First-principles data

cubic V$_6$AuGe in Pm$\bar{3}$, no. 200 by r²SCAN with spin–orbit coupling => m$_{orb}$(V) for M ∥ [111] -0.012 Bohr magnetons, m$_{orb}$(V) for M ∥ [2 $\bar{1}$ $\bar{1}$] -0.016 Bohr magnetons
tetragonal CoZn$_3$ in I4/mmm, no. 139 by r²SCAN with spin–orbit coupling => Co orbital moment for magnetization along the c axis 0.058 Bohr magnetons, cobalt orbital moment m$_{orb}$ for S ∥ a 0.054 Bohr magnetons
VNi2Pt in I-4m2 by r²SCAN with spin–orbit coupling => m$_{orb}$(V) for M ∥ [110] -0.003 Bohr magnetons
NbMn3B2 in P6/mmm by r²SCAN with spin–orbit coupling => Nb orbital moment for magnetization along the c axis -0.010 Bohr magnetons
monoclinic Mn$_2$Se$_3$S in Pm, no. 6 by r²SCAN with spin–orbit coupling => m$_{orb}$(S) for M ∥ b 0.002 Bohr magnetons
tetragonal V$_4$Pd$_5$Pt$_4$ in I4/m, no. 87 by r²SCAN with spin–orbit coupling => V orbital moment for magnetization along the c axis 0.043 Bohr magnetons, platinum orbital moment m$_{orb}$ for S ∥ a -0.015 Bohr magnetons
cubic CrSbSe in P2$_1$3, no. 198 by r²SCAN with spin–orbit coupling => chromium orbital moment m$_{orb}$ for S ∥ a -0.006 Bohr magnetons, antimony orbital moment m$_{orb}$ for S ∥ a -0.002 Bohr magnetons, selenium orbital moment m$_{orb}$ for S ∥ a 0.003 Bohr magnetons
cubic V$_6$AlSn in Pm$\bar{3}$, no. 200 by r²SCAN with spin–orbit coupling => m$_{orb}$(V) for M ∥ [111] -0.019 Bohr magnetons, m$_{orb}$(V) for M ∥ [2 $\bar{1}$ $\bar{1}$] -0.020 Bohr magnetons
Ti3CrB4 in Pmmm by r²SCAN with spin–orbit coupling => chromium orbital moment m$_{orb}$ for S ∥ a -0.014 Bohr magnetons
tetragonal W$_2$FeRh$_9$ in P4/mmm, no. 123 by r²SCAN with spin–orbit coupling => tungsten orbital moment m$_{orb}$ for S ∥ a -0.004 Bohr magnetons, m$_{orb}$(W) for M ∥ b 0.000 Bohr magnetons
hexagonal TaVSi in P$\bar{6}$2m, no. 189 by r²SCAN with spin–orbit coupling => Ta orbital moment for magnetization along the c axis -0.009 Bohr magnetons, V orbital moment for magnetization along the c axis -0.017 Bohr magnetons, tantalum orbital moment m$_{orb}$ for S ∥ a -0.014 Bohr magnetons, vanadium orbital moment m$_{orb}$ for S ∥ a -0.026 Bohr magnetons
full-Heusler Fe$_2$NbGa by r²SCAN with spin–orbit coupling => Fe orbital moment for magnetization along the c axis 0.050 Bohr magnetons